DFT results

Compound	Space group	Case	Functional	Remark	Thermopower S with 1e+18 carriers/cm³ at 600 K [μV/K]	Thermopower S with 1e+19 carriers/cm³ at 600 K [μV/K]	Thermopower S with 1e+20 carriers/cm³ at 600 K [μV/K]	Thermopower S with 1e+21 carriers/cm³ at 600 K [μV/K]
Mg2OsH6	Fm-3m	mobile holes (h⁺)	HSE06 + spin-orbit coupling	The holes are so heavy that they may hop rather than move in bands, which the calculation assumes	868	670	472	274
α-Ce(SO4)2·4H2O	-	n-type carriers	HSE06 + spin-orbit coupling	The electrons are so heavy that they may hop rather than move in bands, which the calculation assumes	-896	-698	-499	-298